{"formula": "Al₆Ga₂Ru", "sg": "P6̄2m, no. 189", "xc": "r2SCAN", "nearest neighbours (Ru–Al) [Å]": 2.53, "nearest neighbours (Ga–Al) [Å]": 2.60}
{"formula": "GeHg₂Se₂Te₂", "sg": "C2, no. 5", "xc": "r2SCAN+rVV10", "volume [Å³ per atom]": 29.6}
{"formula": "Mg2UMoO6", "sg": "R3", "xc": "r2SCAN+U", "mean electron mass [electron masses]": 4.20}
{"formula": "InOY₃", "sg": "Pm3̄m, no. 221", "xc": "PBEsol", "Drude plasma energy (mean over directions) [eV]": 3.914, "resistivity times mean free path, ρλ (mean over directions) [10⁻¹⁶ Ω m²]": 15.55, "Poisson's ratio (Hill average)": 0.254, "longitudinal speed of sound in a polycrystal [km/s]": 5.054, "transverse speed of sound in a polycrystal [km/s]": 2.904, "elastic Debye temperature [K]": 347.9}
{"formula": "Te₂Th", "sg": "Pnma, no. 62", "xc": "r2SCAN", "energy of formation [eV per atom]": -1.45}
{"formula": "RhZn₁₅", "sg": "P6̄m2, no. 187", "xc": "r2SCAN", "shear modulus [GPa]": 49.8, "Young's modulus [GPa]": 129, "Poisson ratio": 0.30, "density [g/cm³]": 8.10, "hydrostatic bulk modulus [GPa]": 107, "universal anisotropy index": 0.04}
{"formula": "β-N₄Si₃", "sg": "P6₃/m, no. 176", "case": "Pd(Si)", "xc": "r2SCAN with HSE06 band edges", "transition level above valence band (-2/-3) [eV]": 3.97, "transition level below conduction band (-2/-3) [eV]": 1.80, "transition level above valence band (-3/-4) [eV]": 4.54, "transition level below conduction band (-3/-4) [eV]": 1.23}
{"formula": "O₆PdRb₂Tl₂", "sg": "C2/m, no. 12", "xc": "r2SCAN", "bulk over shear modulus": 2.32, "longitudinal sound speed [km/s]": 4.06, "transverse sound speed [km/s]": 2.13, "mean sound speed [km/s]": 2.38, "Debye temperature [K]": 276, "minimum lattice thermal conductivity [W/(m K)]": 0.70}